Calculated properties

formula, symmetry, system, functional, result
RbTlS2O8, #155, -, r2SCAN shifted to the HSE06 gap, RI (long-wavelength limit) 1.70; high-frequency dielectric constant ε∞ 2.89; real refractive index (589 nm) 1.73; long-wavelength refractive-index anisotropy 0.054; refractive-index anisotropy at 589 nm 0.066; reciprocal dispersive power 27
Ba3Sr3Sb2N2, P63/mmc, electrons, HSE06 + spin-orbit coupling, peak τ-scaled power factor σS²/τ at 300 K under the constraint abs(S) ≥ 100 μV K⁻¹ 5.8 ×10¹⁰ W/(m K² s)
potassium mercury selenide (K2HgSe2), #139, -, GGA-PBEsol, effective mass of electrons 0.37 m₀
hafnium tantalum vanadium carbide (HfTa4VC4), #166, -, r2SCAN+D3(BJ)-ATM+SOC, DOS within ~0.4 eV of EF 0.318 states/eV per atom
potassium thallium magnesium fluoride (KTlMg2F6), #123, -, r²SCAN, effective mass of electrons 0.68 m₀
Au7Cu2, P-62m, "Hg substituting for Au (12-fold site), 1 in 21", HSE, DOS within ~0.4 eV of EF 0.242 states/eV per atom
copper zinc gallium telluride (CuZn2GaTe4), #121, (100) plane strained biaxially by -0.8%, optB88-vdW, energy difference ΔE with respect to the unstrained lattice 0.763 meV/atom; average of the two in-plane principal stresses (tension taken as positive) -0.549 GPa
ZnSnF6, R-3, "(01-12) surface, ending in half a plane of F over 2 F and ZnSn, from the bulk band edges", r²SCAN, surface ionization potential 10.56 eV
indium tin telluride (In6SnTe10), #5, -, r2SCAN+rVV10, 5s-projected electron count per In site in the occupied bands 1.1; normalized first moment of the occupied In 5s projected density of states about the VBM -6.02 eV; 5p-projected electron count per In site in the occupied bands 1.7; 5s-projected electron count per Sn site in the occupied bands 1.9; normalized first moment of the occupied Sn 5s projected density of states about the VBM -5.72 eV; 5p-projected electron count per Sn site in the occupied bands 1.8
rubidium potassium gallium bromide (Rb2KGaBr4), #10, -, r2SCAN+rVV10 shifted to the HSE06 gap, direct absorption onset at α = 1 μm⁻¹ 4.34 eV; computed absorption edge offset above Eg 0.15 eV; direct absorption onset at α = 10 μm⁻¹ 4.82 eV; absorption coefficient at 589 nm from direct transitions 0.00 per μm; η_max of an ideal 0.5 μm thick solar cell (direct transitions only) 0.0 %
Al2SbP, I-42d, -, HSEsol, low-frequency dielectric constant 10.7
Sc-Au-Zn compound Sc3AuZn8, #160, -, r²SCAN, volume 16.0 Å3/atom